With r2SCAN, we obtain for FeCrVTi (P4mm) a ratio of absorption cross-section to particle volume for a small sphere suspended in water at wavelengths of 400 to 700 nm of 9.4 μm²/μm³ and a ratio of absorption cross-section to particle volume for a small sphere suspended in water at wavelengths of 700 to 1350 nm of 4.5 μm²/μm³.

With HSE06, we obtain for AlPtCoTi (I-4m2) (remark: without LO-TO splitting) a highest-frequency Γ mode without LO–TO splitting of 363 cm^-1.